Simulation summary

crystal  symmetry  case  theory  result
Ba₃GaO  Pnma, orthorhombic  -  HSE06  computed band gap 0.00 eV
Y₃Cu₄Si₄  Immm, orthorhombic  -  r2SCAN  mean on site force constant (Y) 147 N/m; mean on site force constant (Cu) 86 N/m; mean on site force constant (Si) 141 N/m
Nd₄MgRu  F4̄3m, cubic  -  r2SCAN  shear modulus 21.2 GPa; Young's modulus 55.7 GPa; Poisson ratio 0.32; density 6.65 g/cm³; hydrostatic bulk modulus 50.3 GPa; universal anisotropy index 0.00
monoclinic zirconium dioxide  P2₁/c, monoclinic  Hf on the Zr site complexed with an O vacancy (Hf_Zr–V_O)  r2SCAN  lowest energy found relative to the nearest pair (charge +2, 4.91 Å apart) 0.01 eV; lowest energy found relative to the nearest pair (charge +2, 5.02 Å apart) 0.03 eV
Zr₆PdAl₂  P6̄2m, hexagonal  -  r2SCAN  electrons per atom (filled shells, Zr 4d) 3.0; band centre from the Fermi level (filled shells, Zr 4d) -1.43 eV; electrons per atom (filled shells, Pd 4d) 9.1; band centre from the Fermi level (filled shells, Pd 4d) -4.27 eV; electrons per atom (filled shells, Al 3p) 2.3; band centre from the Fermi level (filled shells, Al 3p) -1.97 eV
LiHgBiF₆  P3, trigonal  -  r2SCAN  bulk modulus 74 GPa
Sr₂PdPt₃Sb₄  P4̄m2, tetragonal  -  r2SCAN  reflectance (450 nm) 34 %; reflectance (550 nm) 43 %; reflectance (633 nm) 53 %; reflectance (650 nm) 55 %
TiAg₂In  P4mm, tetragonal  -  PET-OMAD-S (machine-learned potential)  volume 17.6 Å³ per atom
cubic yttria  Ia3̄, cubic  oxygen divacancy (V_O–V_O)  r2SCAN  lowest energy found relative to the nearest pair (charge +4, 3.93 Å apart) 0.11 eV; lowest energy found relative to the nearest pair (charge +4, 4.55 Å apart) 0.66 eV; lowest energy found relative to the nearest pair (charge +4, 4.67 Å apart) -0.04 eV; lowest energy found relative to the nearest pair (charge +4, 4.87 Å apart) -0.25 eV
Bi2OS2  P4/nmm  interstitial O, in the growth that favours it most  r2SCAN+rVV10 with HSE06 band edges  formation energy with Fermi level at valence band top (charge -2) 3.52 eV
Rb₃TiSe₃  C2/m, monoclinic  -  r2SCAN+rVV10 shifted to the HSE06 gap  computed onset above band gap 0.09 eV; onset of direct absorption at 10 per μm 3.37 eV; direct absorption at 589 nm 1.6 per μm; efficiency of an ideal solar cell 0.5 μm thick by direct absorption 18.7 %
P4mm PbTiO₃ (100)/Pnma SrHfO₃ (010) interface  -  -  r2SCAN+rVV10  work of separation 3.07 J/m²; shortest distance across 1.91 Å; interface dipole 2.01 eV